A substitutionally disordered alloy of (La0.625Lu0.375)2O3 (space group Ia-3) was studied in HSE06, where its calculated band gap with spin-orbit coupling equals 4.75 eV.
Within r2SCAN, MgPt4ZnGa2 (space group R-3m) is found to have a calculated band gap with spin-orbit coupling of 0.00 eV.
Within r2SCAN, Sr2Pt4Al3Si (strontium platinum aluminum silicide) (space group P-4m2) is found to have a calculated band gap with spin-orbit coupling of 0.00 eV.
CaPd4ZnSb2 (calcium palladium zinc antimonide) (space group R-3m) was studied in r2SCAN, where its calculated band gap with spin-orbit coupling equals 0.00 eV.
La4SiSI2 (space group P2/m) was studied in HSE06, where its calculated band gap with spin-orbit coupling equals 0.00 eV.
A substitutionally disordered alloy of CuIn0.733Sc0.267O2 (space group R-3m) was studied in HSE06, where its calculated band gap with spin-orbit coupling equals 2.18 eV and its calculated gap bowing equals 0.71 eV.
Within r2SCAN, HfIr2Zn (space group P4/mmm) is found to have a calculated band gap with spin-orbit coupling of 0.00 eV.
Within HSE06, a substitutionally disordered alloy of B0.969In0.031P (space group F-43m) is found to have a calculated band gap with spin-orbit coupling of 1.88 eV and a calculated gap bowing of 2.90 eV.
Within r2SCAN, intermetallic HfPd3Al2 (space group P-3m1) is found to have a calculated band gap with spin-orbit coupling of 0.00 eV.
Within r2SCAN, intermetallic TaRh2 (space group Cmmm) is found to have a calculated band gap with spin-orbit coupling of 0.00 eV.
MnSnSe3 (manganese tin selenide) (space group P2_1/m) was studied in r2SCAN+rVV10, where its calculated band gap with spin-orbit coupling equals 0.00 eV.
Within r2SCAN+rVV10, Ag3ZrTe4 (silver zirconium telluride) (space group P-43m) is found to have a calculated band gap with spin-orbit coupling of 0.00 eV.
Within r2SCAN, Hf2AlSn3 (space group Amm2) is found to have a calculated band gap with spin-orbit coupling of 0.00 eV.
Within r2SCAN, intermetallic Zr2Ir3Ga9 (space group Cmcm) is found to have a calculated band gap with spin-orbit coupling of 0.00 eV.
Within HSE06, Al8Mg7PbO8N8 (space group P1) is found to have a calculated band gap with spin-orbit coupling of 3.63 eV, a density of 3.77 g/cm³ and an energy above competing phases of 155 meV/atom.
Within HSEsol, AlMg15Te8Se8 (space group R3m) is found to have a calculated band gap with spin-orbit coupling of 1.16 eV, a density of 3.63 g/cm³ and an energy above competing phases of 70 meV/atom.